Computed values

With Boltzmann equation in PET-OMat, on a structure that the potential relaxed and DFT didn't, we obtain for barium iron nitride (BaFeN<sub>3</sub>) (Cmcm) (temperature: 300) a MLIP-BTE fraction of phonon thermal conductivity arising from intermode tunneling at 300 K of 4.39 %, a relative contribution of four-phonon processes to the scattering of heat-carrying modes at 300 K, from the Boltzmann transport equation with a machine-learned potential of 9.6 %, a mean free path above which phonons carry half of the heat at 300 K (Boltzmann transport, machine-learned potential) of 12.5 nm, a κ<sub>L</sub> along a at 300 K (MLIP, BTE) of 6.15 W m-1 K-1, a lattice thermal conductivity κ<sub>b</sub> at 300 K from BTE calculations with an ML potential of 2.57 W m-1 K-1 and a κ<sub>ph</sub> ∥ c (300 K, BTE, ML potential) of 4.31 W m-1 K-1.